First-principles data

Co3Ni3Cu (R-3m) | r2SCAN | volume of the unit cell (hexagonal axes, 84 atoms): 899.6 Å³
Co1 Fe2 Ni4 Pt1 (Pmmm, no. 47) | PET-OMat-S (machine-learned potential) | unit-cell volume: 93.71 Å³ | number of atoms in the cell: 8
Cs2 F6 Fe1 Tl1 (Fm-3m, no. 225) | PBE | conventional cell volume (Z = 4): 824.0 Å³
Hf2Zr3Ti3N8 (P2/m) | vdW-DF-cx | volume of the conventional unit cell (16 atoms): 175.3 Å³
Ag1 O3 Ta1 (R-3c, no. 167) | MACE-MPA-0 (machine-learned potential) | unit cell volume (hexagonal axes): 375.2 Å³ | number of atoms in the cell: 30
ScPdSn (F-43m) | PBEsol | cell volume V (12 atoms): 252.8 Å³
Cr1 Mn3 V4 (P4/mmm, no. 123) | r2SCAN | volume of the unit cell: 94.19 Å³ | number of atoms in the cell: 8 | volume per atom: 11.77 Å³
GeSi2O6 (I-42m) | r2SCAN | unit cell volume: 681.1 Å³ | number of formula units Z: 4
alpha-Ti (P6<sub>3</sub>/mmc, no. 194) | PBEsol | cell volume (2 atoms): 33.46 Å³ | volume per atom: 16.73 Å³
Gd2Ru3Ir (P63/mmc) | r2SCAN | unit cell volume: 215.0 Å³ | number of atoms in the cell: 12
F6 Sb1 Tl1 (R-3, no. 148) | optB86b-vdW | conventional cell volume (hexagonal axes): 391.7 Å³ | number of atoms in the cell: 24 | volume per atom: 16.32 Å³
Ca1 N1 O2 Ta1 (Cc, no. 9) | r²SCAN+rVV10 | unit cell volume (Z = 4): 245.2 Å³ | volume per atom: 12.26 Å³
Ni3 Pb4 Pt2 (P3m1, no. 156) | MACE-MPA-0 (machine-learned potential) | volume of the conventional unit cell (9 atoms): 177.2 Å³ | volume per atom: 19.68 Å³
Au1 Ca2 N1 (R-3m, no. 166) | MACE-MPA-0 (machine-learned potential) | unit-cell volume (hexagonal axes, 12 atoms): 248.1 Å³
Ga1 In1 Se3 (R32, no. 155) | LDA | unit cell volume (hexagonal axes, 30 atoms): 688.7 Å³
Mg5Rh14B10 (Fmmm) | r2SCAN | volume of the unit cell (Z = 4): 1458 Å³
C2 Ta3 V1 (Pm, no. 6) | r2SCAN | cell volume (Z = 1): 78.75 Å³
L12 Pt<sub>3</sub>Ga | PET-MAD-S 1.6 (machine-learned potential) | conventional cell volume: 59.74 Å³ | number of atoms in the cell: 4
Eu1 Na10 Sn12 (I-43m, no. 217) | PBE+U | cell volume: 1454 Å³ | number of formula units Z: 2 | volume per atom: 31.61 Å³
Hg2 S3 Se1 Zn2 (Pm, no. 6) | Stillinger-Weber (force field) | unit cell volume (8 atoms): 184.5 Å³ | volume per atom: 23.07 Å³
CaF<sub>2</sub>·6H<sub>2</sub>O (R-3, no. 148) | r²SCAN+D3 | conventional cell volume (hexagonal axes): 479.4 Å³ | number of formula units Z: 3 | volume per atom: 7.610 Å³
Ge1 Hf3 N2 (P6<sub>3</sub>/mmc, no. 194) | r2SCAN | volume of the conventional unit cell (Z = 2): 166.7 Å³
Hf1 Pt3 Ti1 (Cmcm, no. 63) | PBEsol | unit-cell volume: 326.5 Å³ | number of formula units Z: 4
MgSO4 (I41/amd) | LDA | unit-cell volume (24 atoms): 235.0 Å³
ZrTi5W2Zn4 (I4/mmm) | PET-OMat-S (machine-learned potential) | conventional cell volume: 394.4 Å³ | number of formula units Z: 2 | volume per atom: 16.43 Å³
S2 Se1 Te2 Zn5 (R3m, no. 160) | PBEsol | unit cell volume (hexagonal axes): 697.3 Å³ | number of atoms in the cell: 30
Ni1 P2 Pt1 Sc2 (Pmc2<sub>1</sub>, no. 26) | r2SCAN | volume of the unit cell: 177.7 Å³ | number of atoms in the cell: 12
Co2 Pu1 (Fd-3m, no. 227) | r2SCAN (remark: doubtful) | conventional cell volume (Z = 8): 352.8 Å³
Co1 Ga1 Sc2 (P4/mmm, no. 123) | r2SCAN (remark: doubtful) | unit cell volume: 69.13 Å³ | number of formula units Z: 1
Ba3Hf2VO9 (C2/m) | r²SCAN+U | unit cell volume (Z = 2): 413.7 Å³
Cd5 S2 Te4 Zn1 (P3m1, no. 156) | PBEsol | unit cell volume (Z = 1): 358.4 Å³
Bi1 Ir1 O6 Sc1 (P321, no. 150) | r²SCAN+rVV10 | conventional cell volume: 343.4 Å³ | number of formula units Z: 3 | volume per atom: 12.72 Å³